1. Sc2InAlN4 (R3m), +2.25% biaxial strain in the (0001) plane, other dimensions held: HSE06 calculated smallest direct gap 2.898 eV
2. tetragonal Ba₂TeF₂ (No. 139), (101)-oriented surface, outermost layer Ba, subsurface F, from the bulk band edges: r2SCAN+rVV10 surface ionization energy 2.6 eV
3. Ge3TeSe2 (P3m1): r2SCAN with spin–orbit coupling (remark: The undoped crystal's own electrons and holes change the coefficient by 10 μV/K or more up to 10¹⁸ per cm³ at 600 K and up to 10¹⁹ at 900 K, and the second set's often at heavier doping and lower temperature too. Those values, of which some even have their sign reversed, hang on the gap, and on giving electrons and holes the same relaxation time. r2SCAN usually makes a gap too narrow. HSE06 gives these bands a gap of 0.55 eV) undoped Seebeck coefficient (600 K) -106 μV/K, undoped Seebeck coefficient (900 K) -78 μV/K
4. orthorhombic Ta₁₃W₃ (No. 38): isotropic Eliashberg theory in r2SCAN superconducting temperature by isotropic Eliashberg theory 4.9 K
5. Sr3Ga3NbSi2O14 (P321), at 300 K: r2SCAN lattice thermal conductivity 1.8 W/(m K), isotopically pure lattice thermal conductivity 1.8 W/(m K), lattice thermal conductivity in 100 nm grains 1.6 W/(m K), lattice thermal diffusivity 0.80 mm²/s, isochoric heat capacity 2.29 MJ/(m³ K), heat capacity weighted anharmonic linewidth percent of frequency 3.0
6. monoclinic AmSe₂Cl₂ (No. 12): r2SCAN+rVV10 nearest neighbours (Se–Se) 2.25 Å, nearest neighbours (Am–Cl) 2.70 Å
7. monoclinic C₁₅H₁₂Br₂O (No. 9): r2SCAN with spin–orbit coupling valence spin splitting 11 meV, valence spin splitting coefficient α 0.11 eV Å, conduction spin splitting 1 meV
8. monoclinic Li₃Ni(PO₄)₂ (No. 12): r2SCAN+U magnetisation 0.088 T, spin polarisation at Fermi level 96 %